LaAg2Al2 (space group I4/mmm) (P = 3 GPa) was studied in HSE06, where its computed E_gap equals 0.00 eV.